## YInTeO<sub>6</sub> in P-31c
r²SCAN results
rms displacement of Y along c at 298 K: 0.063 Å
square root of the mean-square displacement (MSD) of Y along an axis normal to c at 298 K: 0.071 Å
rms displacement of In along c at 298 K: 0.091 Å
square root of the mean-square displacement (MSD) of In along an axis normal to c at 298 K: 0.059 Å
rms displacement of Te along c at 298 K: 0.063 Å
square root of the mean-square displacement (MSD) of Te along an axis normal to c at 298 K: 0.053 Å

## Gd<sub>2</sub>TeS<sub>2</sub> in P-3m1
r2SCAN+rVV10 results
rms displacement of Gd along c at 298 K: 0.094 Å
square root of the mean-square displacement (MSD) of Gd along an axis normal to c at 298 K: 0.093 Å
rms displacement of Te along c at 298 K: 0.086 Å
square root of the mean-square displacement (MSD) of Te along an axis normal to c at 298 K: 0.099 Å
rms displacement of S along c at 298 K: 0.093 Å
square root of the mean-square displacement (MSD) of S along an axis normal to c at 298 K: 0.094 Å